When Rh2Al3 [Fddd] is calculated with PET-OMAD-S (machine-learned potential), the unit cell volume (Z = 8) is 554.9 Å³ and the volume per atom is 13.87 Å³.
When HfMgTe4Tl2 [P42/mcm, #132] is calculated with PET-OMAD-S (machine-learned potential), the unit cell volume is 483.5 Å³, the number of atoms in the cell is 16 and the volume per atom is 30.22 Å³.
When As2BaCu3 [C2/m, #12] is calculated with r²SCAN, the unit cell volume (24 atoms) is 465.6 Å³.
We ran r²SCAN on CdCu2SeSnTe3 [Cm, #8] and found that its unit cell volume (Z = 2) is 459.5 Å³.
When HfMoSe2Te2 [P3m1] is calculated with r2SCAN+rVV10, the unit cell volume is 151.7 Å³ and the number of formula units Z is 1.
We ran r²SCAN on Ho5NiPb3 [P63/mcm, #193] and found that its unit cell volume is 473.0 Å³ and its number of formula units Z is 2.
We ran rev-vdW-DF2 on hexagonal B2Re [P63/mmc, #194] and found that its unit cell volume is 54.72 Å³ and its number of formula units Z is 2.
When NbPt2Si3 [Pmc21] is calculated with PET-OMat-S (machine-learned potential), the unit cell volume (Z = 2) is 187.1 Å³.
We ran r²SCAN on LaAu4Ga [Cmcm] and found that its unit cell volume (Z = 4) is 493.0 Å³.
We ran r²SCAN on BiCuCoSn [P3m1] and found that its unit cell volume is 74.82 Å³, its number of formula units Z is 1 and its volume per atom is 18.70 Å³.
We ran r2SCAN+rVV10 on NpSb2Se6Tl3 [C2/m, #12] and found that its unit cell volume is 693.8 Å³ and its number of formula units Z is 2.
When Cd3ZnS2Se2 [P3m1] is calculated with PBE, the unit cell volume is 209.5 Å³, the number of formula units Z is 1 and the volume per atom is 26.19 Å³.
When Al3NPSb [P3m1, #156] is calculated with PBE, the unit cell volume is 116.6 Å³ and the number of atoms in the cell is 6.
When Al4AsP3 [Amm2, #38] is calculated with GFN1-xTB (tight binding), the unit cell volume is 342.7 Å³ and the number of formula units Z is 2.
When BiCaClO2 [P21/m, #11] is calculated with SevenNet-l3i5+D3(BJ) (machine-learned potential), the unit cell volume is 196.7 Å³ and the number of formula units Z is 2.
When D022 Pt3V is calculated with SOGGA11, the unit cell volume (8 atoms) is 117.9 Å³ and the volume per atom is 14.74 Å³.
When Ni2Au [Fd-3m] is calculated with HSE06, the unit cell volume (24 atoms) is 304.1 Å³.
When Br8C10N2 [P21/c, #14] is calculated with optPBE-vdW, the unit cell volume is 861.1 Å³, the number of formula units Z is 2 and the volume per atom is 21.53 Å³.
We ran BEEF-vdW on Ta2MoIr [P4/mmm] and found that its unit cell volume (Z = 1) is 66.79 Å³.
We ran PBEsol on Cu2NiRu [I4/mmm, #139] and found that its unit cell volume is 94.21 Å³ and its number of formula units Z is 2.
We ran PBEsol on YAl7N8 [P4/mmm] and found that its unit cell volume (16 atoms) is 148.9 Å³.
We ran r²SCAN on Ba3P4Sb2 [P21, #4] and found that its unit cell volume is 1115 Å³, its number of atoms in the cell is 36 and its volume per atom is 30.96 Å³.
When Ca2FP [Pmmn, #59] is calculated with r²SCAN, the unit cell volume (8 atoms) is 169.6 Å³.
We ran SevenNet-0 (machine-learned potential) on Pb4S3Se [Cmmm, #65] and found that its unit cell volume is 445.5 Å³, its number of formula units Z is 2 and its volume per atom is 27.85 Å³.